Computed values

Q: What does r2SCAN+U+rVV10 shifted to the HSE06 gap give for Fe2PoCl8 [C2/m]?
A: The refractive index in the long-wavelength limit is 2.06, the ion-clamped dielectric constant is 4.23, the optical constant n at 589 nm is 2.20, the zero-frequency electronic birefringence Δn(0) is 0.147, the birefringence Δn at 589 nm is 0.220 and the direct-transition absorption onset at α = 1 × 10⁴ cm⁻¹ is 2.49 eV.

Task: estimate the r2SCAN shifted to the HSE06 gap result for BaCaSc2F10 [I4/mmm].
Answer: refractive index in the long-wavelength limit 1.56, ion-clamped dielectric constant 2.45, optical constant n at 589 nm 1.57, zero-frequency electronic birefringence Δn(0) 0.025, birefringence Δn at 589 nm 0.026 and Abbe's number 87

Q: What does r2SCAN+rVV10 shifted to the HSE06 gap give for K2HgSnPo4 [I-42m]?
A: The refractive index in the long-wavelength limit is 3.37, the ion-clamped dielectric constant is 11.4, the optical constant n at 589 nm is 4.06, the zero-frequency electronic birefringence Δn(0) is 0.564, the birefringence Δn at 589 nm is 1.765 and the direct-transition absorption onset at α = 1 × 10⁴ cm⁻¹ is 0.99 eV.

Task: estimate the r2SCAN+U shifted to the HSE06 gap result for Ba2ZrVO6 [I4/mmm].
Answer: refractive index in the long-wavelength limit 2.17, ion-clamped dielectric constant 4.71, optical constant n at 589 nm 2.24, zero-frequency electronic birefringence Δn(0) 0.080, birefringence Δn at 589 nm 0.100 and direct-transition absorption onset at α = 1 × 10⁴ cm⁻¹ 3.69 eV